| Crystal | Method | Remark | Conduction offset (film less substrate) [eV] |
|---|---|---|---|
| cubic AlAs (110)/cubic Si (110) heterostructure | HSE | this method missed its lab check | 0.30 |